Computed values

crystal & symmetry & case & functional & remark & result \\
\hline
CdBe$_2$Se$_3$ & Fdd2, orthorhombic & selenium-site fluorine, Wyckoff position 16b at (0.03, 0.42, 0.62) & r²SCAN with HSE06 band edges & further charges may be stable & charge-state transition level (+1/-1) referenced to the VBM 1.77 eV; charge-state transition level (+1/-1) under the CBM 1.58 eV \\
CdZnTe$_2$ & P3m1, trigonal & cadmium-site lithium & r²SCAN+rVV10 with HSE06 band edges & - & charge-state transition level (0/-1) referenced to the VBM 0.08 eV; charge-state transition level (0/-1) under the CBM 1.61 eV \\
Cd2ZnSe2S & Cmc21 & Li on Cd's site & HSE & further charges may be stable & charge-state transition level (0/-1) referenced to the VBM 0.09 eV; charge-state transition level (0/-1) under the CBM 1.93 eV \\
BaAl$_2$Te$_4$ & P4/nbm, tetragonal & native aluminum interstitial & HSE & further charges may be stable & charge-state transition level (+2/+1) referenced to the VBM 0.12 eV; charge-state transition level (+2/+1) under the CBM 2.13 eV; charge-state transition level (+1/0) referenced to the VBM 2.20 eV; charge-state transition level (+1/0) under the CBM 0.05 eV \\
NaZnP & P4/nmm & Al on Zn's site & DD-RSH-CAM & - & charge-state transition level (+1/0) referenced to the VBM 2.14 eV; charge-state transition level (+1/0) under the CBM 0.02 eV \\
delafossite CuInO2 & R-3m & Sn on In's site & r²SCAN with HSE06 band edges & - & charge-state transition level (+1/0) referenced to the VBM 1.59 eV; charge-state transition level (+1/0) under the CBM 0.10 eV \\
La$_3$GaO$_6$ & Cmc2$_1$, orthorhombic & native oxygen interstitial & r²SCAN with HSE06 band edges & further charges may be stable & charge-state transition level (+2/+1) referenced to the VBM 0.78 eV; charge-state transition level (+2/+1) under the CBM 4.70 eV; charge-state transition level (+1/0) referenced to the VBM 0.94 eV; charge-state transition level (+1/0) under the CBM 4.54 eV; charge-state transition level (0/-2) referenced to the VBM 2.37 eV; charge-state transition level (0/-2) under the CBM 3.11 eV \\
SrSnV2O8 & C2/c & Mo on V's site & r²SCAN with HSE06 band edges & - & charge-state transition level (+1/0) referenced to the VBM 4.05 eV; charge-state transition level (+1/0) under the CBM 0.81 eV; charge-state transition level (0/-1) referenced to the VBM 4.46 eV; charge-state transition level (0/-1) under the CBM 0.40 eV \\
Pb$_2$ZrTiO$_6$ & R3m, rhombohedral & chromium interstitial & HSE & - & charge-state transition level (+5/+4) referenced to the VBM 0.07 eV; charge-state transition level (+5/+4) under the CBM 3.83 eV; charge-state transition level (+4/+3) referenced to the VBM 0.68 eV; charge-state transition level (+4/+3) under the CBM 3.23 eV; charge-state transition level (+3/+2) referenced to the VBM 1.93 eV; charge-state transition level (+3/+2) under the CBM 1.98 eV \\
ScVO2(SeO3)2 & P21/c & Sc on V's site & r²SCAN with HSE06 band edges & further charges may be stable & charge-state transition level (0/-2) referenced to the VBM 2.54 eV; charge-state transition level (0/-2) under the CBM 1.41 eV; charge-state transition level (-2/-3) referenced to the VBM 3.46 eV; charge-state transition level (-2/-3) under the CBM 0.50 eV \\
CaAl2Si2-type BaMg$_2$As$_2$ & - & magnesium vacancy defect & r²SCAN+rVV10 with HSE06 band edges & - & charge-state transition level (-1/-2) referenced to the VBM 0.68 eV; charge-state transition level (-1/-2) under the CBM 0.99 eV \\
CsAgO & I4/mmm, tetragonal & oxygen-site nitrogen & r²SCAN+rVV10 with HSE06 band edges & - & charge-state transition level (0/-1) referenced to the VBM 2.30 eV; charge-state transition level (0/-1) under the CBM 0.45 eV \\
Ca3Ga2P4 & C2/c & Ga on P's site, site 8f at 0.11 0.33 0.48 & DD-RSH-CAM & - & charge-state transition level (-1/-2) referenced to the VBM 1.26 eV; charge-state transition level (-1/-2) under the CBM 0.58 eV \\
LiSr$_2$(CN$_2$)Br$_3$ & Fd$\bar{3}$m, cubic & antisite lithium on the strontium sublattice & r²SCAN with HSE06 band edges & further charges may be stable & charge-state transition level (0/-1) referenced to the VBM 1.12 eV; charge-state transition level (0/-1) under the CBM 4.11 eV \\
MgHgCd2S4 & I-42m & S vacancy & HSE & - & charge-state transition level (+2/0) referenced to the VBM 1.27 eV; charge-state transition level (+2/0) under the CBM 0.95 eV \\
HfZrO$_4$ & Pc, monoclinic & zirconium-site lanthanum, ordered alloy & HSE & the host may rearrange around La_Zr(+1) & charge-state transition level (+1/0) referenced to the VBM 0.53 eV; charge-state transition level (+1/0) under the CBM 5.06 eV \\
baddeleyite-type HfO$_2$ & - & defect pair of a fluorine interstitial and hafnium-site lutetium & PBE0 & Lu_Hf–F_i(0) can rearrange into a lower defect; the host may rearrange around Lu_Hf–F_i(0); the host may rearrange around Lu_Hf–F_i(-1); Lu_Hf–F_i can rearrange into a lower defect & charge-state transition level (0/-1) referenced to the VBM 1.22 eV \\
Sc2TeSe2 & Immm & Te vacancy & HSE & further charges may be stable & charge-state transition level (+2/+1) referenced to the VBM 1.27 eV; charge-state transition level (+2/+1) under the CBM 0.07 eV; charge-state transition level (+1/0) referenced to the VBM 1.32 eV; charge-state transition level (+1/0) under the CBM 0.02 eV \\
clinopyroxene MgGeO$_3$ & C2/c, monoclinic & germanium vacancy defect & HSE & - & charge-state transition level (-3/-4) referenced to the VBM 3.82 eV; charge-state transition level (-3/-4) under the CBM 0.77 eV \\
Sr$_5$Ga$_6$O$_{14}$ & P2$_1$/c, monoclinic & gallium vacancy defect, reduced coordinates (0.39, 0.06, 0.21), position 4e & r²SCAN with HSE06 band edges & further charges may be stable & charge-state transition level (-1/-3) referenced to the VBM 2.46 eV; charge-state transition level (-1/-3) under the CBM 2.30 eV \\
SrLa$_2$O$_4$ & Fd$\bar{3}$m, cubic & oxygen-site chlorine & r²SCAN with HSE06 band edges & further charges may be stable & charge-state transition level (+1/-1) referenced to the VBM 5.09 eV; charge-state transition level (+1/-1) under the CBM 0.05 eV \\
InGaN$_2$ & I$\bar{4}$2d, tetragonal & native gallium interstitial & r²SCAN with HSE06 band edges & further charges may be stable & charge-state transition level (+3/+2) referenced to the VBM 1.41 eV; charge-state transition level (+3/+2) under the CBM 0.09 eV; charge-state transition level (+2/+1) referenced to the VBM 1.46 eV; charge-state transition level (+2/+1) under the CBM 0.04 eV; charge-state transition level (+1/0) referenced to the VBM 1.49 eV; charge-state transition level (+1/0) under the CBM 0.01 eV \\
CdZn$_2$S$_3$ & Cc, monoclinic & cadmium vacancy defect & HSE & - & charge-state transition level (+2/0) referenced to the VBM 0.57 eV; charge-state transition level (+2/0) under the CBM 2.25 eV; charge-state transition level (0/-2) referenced to the VBM 1.03 eV; charge-state transition level (0/-2) under the CBM 1.79 eV \\
Ba$_2$HfTiO$_6$ & P4mm, tetragonal & hydrogen interstitial & r²SCAN with HSE06 band edges & further charges may be stable & charge-state transition level (+1/0) referenced to the VBM 3.46 eV; charge-state transition level (+1/0) under the CBM 0.59 eV \\
La$_3$YO$_6$ & R$\bar{3}$, rhombohedral & yttrium-site vanadium, 3a site at (0, 0, 0) & HSE & - & charge-state transition level (+2/+1) referenced to the VBM 1.71 eV; charge-state transition level (+2/+1) under the CBM 3.68 eV; charge-state transition level (+1/0) referenced to the VBM 2.70 eV; charge-state transition level (+1/0) under the CBM 2.68 eV; charge-state transition level (0/-1) referenced to the VBM 4.08 eV; charge-state transition level (0/-1) under the CBM 1.30 eV \\
La$_3$MgAlS$_7$ & P6$_3$, hexagonal & magnesium-site vanadium & r²SCAN with HSE06 band edges & further charges may be stable & charge-state transition level (+2/+1) referenced to the VBM 0.47 eV; charge-state transition level (+2/+1) under the CBM 2.90 eV; charge-state transition level (+1/0) referenced to the VBM 1.34 eV; charge-state transition level (+1/0) under the CBM 2.03 eV \\
AgTaS$_3$ & Cmcm, orthorhombic & sulfur-site nitrogen, site (0, 0.33, 0.57), multiplicity 8, Wyckoff letter f & r²SCAN with HSE06 band edges & - & charge-state transition level (+1/0) referenced to the VBM 0.36 eV; charge-state transition level (+1/0) under the CBM 0.03 eV \\
Ca$_2$AgBiS$_4$ & Fmm2, orthorhombic & calcium-site lanthanum & HSE & - & charge-state transition level (+1/0) referenced to the VBM 1.31 eV; charge-state transition level (+1/0) under the CBM 0.00 eV \\
shcherbinaite (V$_2$O$_5$) & - & native vanadium interstitial & HSE & further charges may be stable & charge-state transition level (+5/+3) referenced to the VBM 1.23 eV; charge-state transition level (+5/+3) under the CBM 2.14 eV; charge-state transition level (+3/+2) referenced to the VBM 1.88 eV; charge-state transition level (+3/+2) under the CBM 1.49 eV; charge-state transition level (+2/+1) referenced to the VBM 2.44 eV; charge-state transition level (+2/+1) under the CBM 0.93 eV \\
Na2LuMoO4(PO4) & Ibca & Mg on Lu's site & HSE & further charges may be stable & charge-state transition level (0/-1) referenced to the VBM 1.05 eV; charge-state transition level (0/-1) under the CBM 4.66 eV \\
HgCd3Te4 & I-42m & Li on Cd's site, site 2b at 0 0 0.5 & r²SCAN+rVV10 with HSE06 band edges & - & charge-state transition level (0/-1) referenced to the VBM 0.04 eV; charge-state transition level (0/-1) under the CBM 1.11 eV \\
orthorhombic Sr$_2$Si & - & silicon-site aluminum & DD-RSH-CAM & - & charge-state transition level (+1/0) referenced to the VBM 0.15 eV; charge-state transition level (+1/0) under the CBM 0.61 eV; charge-state transition level (0/-1) referenced to the VBM 0.49 eV; charge-state transition level (0/-1) under the CBM 0.27 eV \\